orthorhombic Co7CuAg2 (space group Amm2) by r²SCAN => magnetic moment per atom 1.29 Bohr magnetons per atom
orthorhombic MgAgBi (space group Pnma) by r²SCAN+rVV10 => magnetic moment per atom 0.00 Bohr magnetons per atom
trigonal Co2Mg3 (space group P-3m1) by HSE06 => magnetic moment per atom 0.62 Bohr magnetons per atom
rhombohedral ZnMn3O7 (space group R-3) by r²SCAN+U+rVV10 => magnetic moment per atom 0.82 Bohr magnetons per atom
HfCo7 (space group P4/mmm) by r²SCAN => magnetic moment per atom 1.31 Bohr magnetons per atom; vs observed: HfCo7 (hexagonal): saturation moment per atom = 0.997 μB
cubic Ba2IrNiO6 (space group Fm-3m), under biaxial strain of +2% in the (001) plane by PBEsol (remark: doubtful: two programs disagree under PBEsol) => magnetic moment per atom 0.48 Bohr magnetons per atom
RhBi3 (space group Pnma) by r²SCAN+D4 => magnetic moment per atom 0.00 Bohr magnetons per atom
tetragonal lithium iron(III) oxide (LiFeO2) (space group P4_12_12) by r²SCAN+U => magnetic moment per atom 0.00 Bohr magnetons per atom
triclinic MoN2F4 (space group P-1) by r²SCAN+U+rVV10 => magnetic moment per atom 0.00 Bohr magnetons per atom
triclinic MnC18N5H16O4 (space group P-1), +3% uniaxial deformation along [001] by HSE06 => magnetic moment per atom 0.09 Bohr magnetons per atom
monoclinic Y2CS (space group C2/m) by HSE06 (remark: the magnetic order is undecided) => magnetic moment per atom 0.00 Bohr magnetons per atom
monoclinic cerium phosphate (CePO4) (space group P2_1/c) by B3LYP => magnetic moment per atom 0.17 Bohr magnetons per atom
orthorhombic cerium tritelluride (CeTe3) (space group Cmcm) by RPBE (remark: it relaxed far from the starting structure; in its own antiferromagnetic order) => magnetic moment per atom 0.00 Bohr magnetons per atom
orthorhombic sulfur dioxide (SO2) (space group Aea2) by r²SCAN+rVV10 => magnetic moment per atom 0.00 Bohr magnetons per atom
monoclinic Ba2ReF8 (space group C2/m) by r²SCAN => magnetic moment per atom 0.00 Bohr magnetons per atom
orthorhombic BaFeAl4 (space group Pmma) by r²SCAN => magnetic moment per atom 0.00 Bohr magnetons per atom